Computed values

r2SCAN with HSE06 band edges run on ScAlN2 in Pmc21, O on N's site, site 2b at 0.5 0.36 0.1 finished: zero-phonon line for hole capture in charge state 0 = 3.50 eV, lattice relaxation energy for hole capture by the 0 charge state = 0.70 eV, average phonon energy for hole capture in charge state 0 = 69 meV, lower bound on the HR factor for hole capture at charge 0 = 10.2, classical energy barrier for hole capture by multiphonon emission at charge 0 = 2.80 eV, peak emission energy Eem for hole capture at charge 0 (if radiative) = 2.80 eV
r2SCAN with HSE06 band edges run on orthorhombic Sr₅CaAl₂O₈F₂ in Fmm2, sulfur substituting for fluorine (remark: further charges may be stable) finished: E_ZPL (electron capture, initial charge 0) = 4.88 eV, Franck–Condon relaxation energy on electron trapping by the 0 charge state = 1.34 eV, avg. phonon energy (e⁻ capture at q = 0) = 46 meV, lower bound on the electron–phonon coupling strength (Huang–Rhys S) for electron capture at defect charge 0 = 29.2, free-to-bound emission peak (radiative electron capture, initial q = 0) = 3.54 eV
r2SCAN+rVV10 with HSE06 band edges run on TeSe5 in C2, F on Se's site, site 4c at 0.11 0.62 0.82 finished: zero-phonon line for hole capture in charge state -1 = 0.80 eV, lattice relaxation energy for hole capture by the -1 charge state = 0.25 eV, average phonon energy for hole capture in charge state -1 = 14 meV, lower bound on the HR factor for hole capture at charge -1 = 18.1, classical energy barrier for hole capture by multiphonon emission at charge -1 = 0.31 eV, peak emission energy Eem for hole capture at charge -1 (if radiative) = 0.55 eV
r2SCAN with HSE06 band edges run on orthorhombic YBO₂Se in Cmc2₁, zirconium substituting for yttrium finished: zero-phonon line for hole capture in charge state 0 = 2.15 eV, lattice relaxation energy for hole capture by the 0 charge state = 0.56 eV, average phonon energy for hole capture in charge state 0 = 46 meV, lower bound on the HR factor for hole capture at charge 0 = 12.1, classical energy barrier for hole capture by multiphonon emission at charge 0 = 1.13 eV, peak emission energy Eem for hole capture at charge 0 (if radiative) = 1.59 eV
r2SCAN with HSE06 band edges run on monoclinic V₂O₃(SeO₄)₂ in C2/c, interstitial oxygen (remark: further charges may be stable) finished: E_ZPL (electron capture, initial charge +1) = 1.87 eV, Franck–Condon relaxation energy on electron trapping by the +1 charge state = 1.19 eV, free-to-bound emission peak (radiative electron capture, initial q = +1) = 0.69 eV, emission FWHM at 300 K for electron capture in charge state +1 = 0.64 eV
r2SCAN with HSE06 band edges run on trigonal Li₂Pt(IO₃)₆ in P3, nitrogen substituting for oxygen, 3d site at (0.53, 0.39, 0.32) finished: zero-phonon line for hole capture in charge state -1 = 2.23 eV, lattice relaxation energy for hole capture by the -1 charge state = 0.77 eV, average phonon energy for hole capture in charge state -1 = 58 meV, lower bound on the HR factor for hole capture at charge -1 = 13.3, classical energy barrier for hole capture by multiphonon emission at charge -1 = 0.68 eV, peak emission energy Eem for hole capture at charge -1 (if radiative) = 1.45 eV
r2SCAN with HSE06 band edges run on YAG (Y3Al5O12) in Ia-3d, Cu on Y's site finished: zero-phonon line for hole capture in charge state -2 = 4.08 eV, lattice relaxation energy for hole capture by the -2 charge state = 1.14 eV, average phonon energy for hole capture in charge state -2 = 59 meV, lower bound on the HR factor for hole capture at charge -2 = 19.4, classical energy barrier for hole capture by multiphonon emission at charge -2 = 1.90 eV, peak emission energy Eem for hole capture at charge -2 (if radiative) = 2.94 eV
r2SCAN with HSE06 band edges run on trirutile magnesium tantalate, interstitial magnesium (remark: further charges may be stable) finished: zero-phonon line for hole capture in charge state +1 = 3.88 eV, lattice relaxation energy for hole capture by the +1 charge state = 1.15 eV, average phonon energy for hole capture in charge state +1 = 70 meV, lower bound on the HR factor for hole capture at charge +1 = 16.4, classical energy barrier for hole capture by multiphonon emission at charge +1 = 1.61 eV, peak emission energy Eem for hole capture at charge +1 (if radiative) = 2.73 eV
r2SCAN with HSE06 band edges run on monoclinic SrMgB₂O₅ in P2₁/c, beryllium substituting for boron, Wyckoff 4e, x = 0.18, y = 0.09, z = 0.43 finished: E_ZPL (electron capture, initial charge 0) = 5.00 eV, Franck–Condon relaxation energy on electron trapping by the 0 charge state = 1.31 eV, avg. phonon energy (e⁻ capture at q = 0) = 73 meV, lower bound on the electron–phonon coupling strength (Huang–Rhys S) for electron capture at defect charge 0 = 17.8, free-to-bound emission peak (radiative electron capture, initial q = 0) = 3.69 eV
r2SCAN+rVV10 with HSE06 band edges run on zinc-blende CdSe in F-43m, Se on Cd's site finished: E_ZPL (electron capture, initial charge +1) = 1.00 eV, Franck–Condon relaxation energy on electron trapping by the +1 charge state = 0.47 eV, avg. phonon energy (e⁻ capture at q = +1) = 18 meV, lower bound on the electron–phonon coupling strength (Huang–Rhys S) for electron capture at defect charge +1 = 25.7, classical electron capture barrier for charge state +1 = 0.15 eV, free-to-bound emission peak (radiative electron capture, initial q = +1) = 0.53 eV
r2SCAN with HSE06 band edges run on tetragonal barium calcium tungstate (Ba₂CaWO₆) in I4/m, nitrogen substituting for oxygen, Wyckoff 4e, x = 0, y = 0, z = 0.27 finished: E_ZPL (electron capture, initial charge 0) = 2.54 eV, Franck–Condon relaxation energy on electron trapping by the 0 charge state = 1.50 eV, avg. phonon energy (e⁻ capture at q = 0) = 48 meV, lower bound on the electron–phonon coupling strength (Huang–Rhys S) for electron capture at defect charge 0 = 31.2, classical electron capture barrier for charge state 0 = 0.18 eV, free-to-bound emission peak (radiative electron capture, initial q = 0) = 1.04 eV
r2SCAN+rVV10 with HSE06 band edges run on C15H18N2O2S in P-1, O vacancy, site 2i at 0.37 0.4 0.71 finished: E_ZPL (electron capture, initial charge +1) = 3.60 eV, Franck–Condon relaxation energy on electron trapping by the +1 charge state = 0.32 eV, avg. phonon energy (e⁻ capture at q = +1) = 116 meV, classical electron capture barrier for charge state +1 = 8.51 eV, free-to-bound emission peak (radiative electron capture, initial q = +1) = 3.29 eV, emission FWHM at 300 K for electron capture in charge state +1 = 0.46 eV
r2SCAN with HSE06 band edges run on Cu2CdSiSeS3 in Cm, In on Cd's site finished: zero-phonon line for hole capture in charge state 0 = 1.65 eV, lattice relaxation energy for hole capture by the 0 charge state = 0.42 eV, average phonon energy for hole capture in charge state 0 = 31 meV, lower bound on the HR factor for hole capture at charge 0 = 13.4, classical energy barrier for hole capture by multiphonon emission at charge 0 = 0.90 eV, peak emission energy Eem for hole capture at charge 0 (if radiative) = 1.23 eV
r2SCAN with HSE06 band edges run on monoclinic strontium thiocyanate (Sr(SCN)₂) in C2/c, lithium substituting for strontium (remark: further charges may be stable) finished: E_ZPL (electron capture, initial charge 0) = 3.69 eV, Franck–Condon relaxation energy on electron trapping by the 0 charge state = 0.96 eV, free-to-bound emission peak (radiative electron capture, initial q = 0) = 2.74 eV, emission FWHM at 300 K for electron capture in charge state 0 = 0.60 eV
r2SCAN with HSE06 band edges run on monoclinic K₂Ca₆Si₄O₁₅ in P2/c, potassium-site vacancy (remark: further charges may be stable) finished: E_ZPL (electron capture, initial charge 0) = 5.15 eV, Franck–Condon relaxation energy on electron trapping by the 0 charge state = 1.38 eV, avg. phonon energy (e⁻ capture at q = 0) = 67 meV, lower bound on the electron–phonon coupling strength (Huang–Rhys S) for electron capture at defect charge 0 = 20.5, classical electron capture barrier for charge state 0 = 2.56 eV, free-to-bound emission peak (radiative electron capture, initial q = 0) = 3.76 eV
r2SCAN with HSE06 band edges run on monoclinic La₃ONS₂ in C2/m, phosphorus substituting for sulfur, 4i position, fractional coordinates 0.37, 0, 0.52 (remark: further charges may be stable) finished: E_ZPL (electron capture, initial charge 0) = 1.73 eV, Franck–Condon relaxation energy on electron trapping by the 0 charge state = 0.48 eV, avg. phonon energy (e⁻ capture at q = 0) = 37 meV, free-to-bound emission peak (radiative electron capture, initial q = 0) = 1.25 eV